Simulation summary

Cd₂SeTe in #156 | PBE0+SOC | atomic volume 32.0 Å³/atom
cubic antiperovskite AuORb₃ | HSE06 with spin–orbit coupling | intrinsic Seebeck coefficient at 600 K -427 uV/K | intrinsic Seebeck coefficient at 900 K -288 uV/K
KLiMnN2 in C2/m | r²SCAN | maximum integrated spin magnetization within an atomic sphere 2.07 Bohr magnetons
IrPdTiZn in #119 | r²SCAN | atomic volume 14.3 Å³/atom
CoIr₅Ti₆ in #65 | r²SCAN | maximum integrated spin magnetization within an atomic sphere 1.67 Bohr magnetons
Ga₃Ir₄La₂Sc in #115 | r²SCAN | V_zz(La) -2.98 ×10²¹ V/m² | asymmetry parameter η of the La EFG tensor 0.19 | abs(C_Q) for La 14.8 MHz | highest nuclear quadrupole resonance frequency of lanthanum 3.16 MHz | V_zz(Sc) 1.57 ×10²¹ V/m² | asymmetry parameter η of the Sc EFG tensor 0.00
Pt2Mo-type MoNi₂(011), Ni termination above Mo | r²SCAN | Ni surface-atom displacement along the outward normal, referenced to the slab center -0.07 Å
C₁₇H₁₃FO₄S in #2 | r²SCAN+rVV10 | hole effective mass at 4° from the a axis 4.0 m0 | hole effective mass along a direction 10° from [111] 7.2 m0